With DFT (r2SCAN), we obtain for Zn3Cd2O5 (space group #36) a volume of the conventional unit cell of 1004 Å³, a number of atoms in the cell of 80 and a volume per atom of 12.55 Å³.

With HSEsol, we obtain for Ruddlesden–Popper SnCs2I2Cl2 a volume of the conventional unit cell of 579.6 Å³ and a number of atoms in the cell of 14.

With SevenNet-0 (machine-learned potential), we obtain for AlFeV7Ta3 (space group #156) a volume of the conventional unit cell of 176.9 Å³ and a number of atoms in the cell of 12.

Calculations on HfMo2TiO8 (space group P2/m) with DFT (r2SCAN) yield a volume of the conventional unit cell of 137.6 Å³ and a number of formula units Z of 1.

With DFT (r2SCAN), we obtain for SnCo16Si15 (space group #225) a volume of the conventional unit cell of 1389 Å³ and a number of formula units Z of 4.

Calculations on AuRuZr4 (space group #123) with DFT (r2SCAN) yield a volume of the conventional unit cell (Z = 1) of 120.6 Å³.

With r2SCAN+SOC, we obtain for Ni3AgAu2In6 (space group R-3) a volume of the conventional unit cell (hexagonal axes) of 707.1 Å³ and a number of atoms in the cell of 36.

Calculations on AlB2-type tantalum diboride (space group #191) with revTPSS yield a volume of the conventional unit cell (Z = 1) of 27.06 Å³.

Calculations on AlCdAsSe (space group #160) with PET-OMat-S (machine-learned potential) yield a volume of the conventional unit cell (hexagonal axes) of 314.8 Å³ and a number of formula units Z of 3.

With DFT (PBEsol), we obtain for MgAg2PbS4 (space group P-42m) a volume of the conventional unit cell (Z = 1) of 191.6 Å³ and a volume per atom of 23.95 Å³.

Calculations on Zn2Sc (space group #191) with DFT (PBEsol) yield a volume of the conventional unit cell of 50.04 Å³ and a number of formula units Z of 1.

With BEEF-vdW, we obtain for YAlO3 (space group R-3c) a volume of the conventional unit cell (hexagonal axes, 30 atoms) of 312.6 Å³ and a volume per atom of 10.42 Å³.

Calculations on aluminum phosphate (AlPO4) (space group #82) with vdW-DF-C09 (remark: doubtful: it relaxed to a cell whose proportions differ from the given one's by over 8%) yield a volume of the conventional unit cell (Z = 2) of 161.1 Å³ and a volume per atom of 13.42 Å³.

Calculations on PtPb4 (space group P4/nbm) with DFT (PBEsol) yield a volume of the conventional unit cell (10 atoms) of 265.3 Å³ and a volume per atom of 26.53 Å³.

Calculations on C10H13BrO4S (space group P-1) with r2SCAN+rVV10 yield a volume of the conventional unit cell (58 atoms) of 560.9 Å³.

With DFT (PBEsol), we obtain for potassium aluminum molybdate (KAlMo2O8) (space group #164) a volume of the conventional unit cell (Z = 1) of 188.5 Å³ and a volume per atom of 15.71 Å³.

Calculations on MnP-type PdSi (space group Pnma) with PET-OMat-S (machine-learned potential) yield a volume of the conventional unit cell (Z = 4) of 120.5 Å³ and a volume per atom of 15.06 Å³.

Calculations on AlMg (space group #10) with EAM (force field) yield a volume of the conventional unit cell of 115.3 Å³ and a number of formula units Z of 3.

With DFT (r2SCAN), we obtain for Pt2Fe3Si2 (space group C2/m) a volume of the conventional unit cell (14 atoms) of 182.9 Å³.

Calculations on copper (Cu) (space group #225) with WC yield a volume of the conventional unit cell of 44.98 Å³ and a number of atoms in the cell of 4.

With DFT (r2SCAN), we obtain for ZnCdSSe (space group #156) a volume of the conventional unit cell of 95.73 Å³ and a number of atoms in the cell of 4.

With r2SCAN+D3(BJ), we obtain for Bi2SSeCl2 (space group #8) a volume of the conventional unit cell (12 atoms) of 346.0 Å³.

Calculations on ZrSiSb2 (space group #38) with DFT (LDA) yield a volume of the conventional unit cell of 170.7 Å³, a number of formula units Z of 2 and a volume per atom of 21.34 Å³.

Calculations on BaSb2P (space group #12) with hybrid DFT (HSE06) yield a volume of the conventional unit cell of 515.8 Å³ and a number of atoms in the cell of 16.